First-principles data

Mg8NiCu2 in C2/m | r2SCAN meta-GGA | computed band gap: 0.0 eV
ScMn2Pd5 in I4/mmm, no. 139 | r2SCAN meta-GGA | elastic stiffness C11: 207 GPa | elastic stiffness C12: 106 GPa | elastic stiffness C13: 129 GPa | elastic stiffness C33: 202 GPa | elastic stiffness C44: 89.4 GPa | elastic stiffness C66: 79.9 GPa
CoZn(100) slab in C222_1, no. 20 | r2SCAN meta-GGA | surface energy: 1.8 J/m^2
Sc3P2Se in P-3m1, no. 164 | r2SCAN meta-GGA (remark: metallic, and in good metals electrons carry most of the heat) | K/μ: 1.42 | longitudinal acoustic velocity: 6.89 km/s | speed of sound (transverse waves): 4.15 km/s | average elastic wave velocity v_m: 4.59 km/s | Debye temperature: 509 K | κ_ph,min: 1.2 W/m-K
HfZr2GeO8 in Cmmm, no. 65 | DD-PBE0 | computed band gap: 4.3 eV
LiHoGe in P-62m, no. 189 | r2SCAN meta-GGA | real part of the dielectric constant at a wavelength of 633 nm: 12 | imaginary permittivity ε″ at 633 nm: 22
C10H10Fe2O6Se2Sn in P-1, no. 2 | r2SCAN+rVV10 | main component V_zz of the EFG tensor at Sn: -9.48 ×10²¹ V/m² | asymmetry parameter of the electric field gradient at Sn: 0.61
MgMn2P2 in P-3m1, no. 164 | PET-OMat-S (machine-learned potential) | bulk modulus B_0: 99 GPa
CuF2·2H2O in C2/m, no. 12 | r2SCAN+rVV10 | net magnetization: 0.0 μB per atom
ZrSi2(010)/Si(001) contact with Al dopant atoms on interfacial Si sites, 1.69 x 10^14 cm^-2 | r2SCAN meta-GGA (remark: the contact is strongly strained; an idealized interface; this method failed its lab check) | energy for Si-site substitution in the ZrSi2 interior with respect to the main interfacial site: -0.01 eV
Ba2LaCu2TaO8 in P4/mmm, no. 123 | r2SCAN meta-GGA | avg. Bader vol. (Ba): 21.8 Å3 | avg. Bader vol. (La): 17.1 Å3 | avg. Bader vol. (Cu): 10.3 Å3 | avg. Bader vol. (Ta): 8.7 Å3 | avg. Bader vol. (O): 12.5 Å3
Fe3N3H2 in Cmcm, no. 63 | r2SCAN meta-GGA | computed band gap: 0.1 eV
LaV2O6(IO3) in Pbcm, no. 57, nickel-for-vanadium substitution (Ni(V)), equilibrated with the material's decomposition phases, lattice site 4c (0.47, 0.25, 0) | r2SCAN with HSE06 band edges | defect formation energy at mid-gap: 2.18 eV
Au4InSb in P2/c | r2SCAN meta-GGA | E_f: -0.1 eV per atom
CaBiO3 in R3, no. 146 | QSGW with the vertex | E_g (QSGW with vertex corrections): 3.56 eV | E_g^dir (QSGW + vertex): 3.83 eV
ScNiP in Pnma, no. 62, negative charge carriers (e⁻) | r2SCAN+SOC (remark: The undoped crystal's own electrons and holes change the coefficient by 10 μV/K or more up to 10²⁰ per cm³ at 300 K, up to 10²¹ at 600 K and up to 10²¹ at 900 K, and the second set's often at heavier doping and lower temperature too. Those values hang on the overlap, and on giving electrons and holes the same relaxation time. r2SCAN can close a real gap. HSE06 gives these bands no gap) | S (900 K, doping 1e+18 cm⁻³): -40 μV K⁻¹ | S (900 K, doping 1e+19 cm⁻³): -41 μV K⁻¹ | S (900 K, doping 1e+20 cm⁻³): -54 μV K⁻¹ | S (900 K, doping 1e+21 cm⁻³): -108 μV K⁻¹